Ge(iPr)Cl2(N(C(C)C)C(C)CF), 400 °C
functional: B3LYP-D3(BJ) saddle energies with OrbMol vibrations in transition-state theory
log₁₀ S (selectivity for oxide): 0.10